Computed values

Bi2Ba2O2Te3 in C2/m, No. 12; r2SCAN meta-GGA; average nearest-neighbor distance for bismuth atoms: 2.116 Å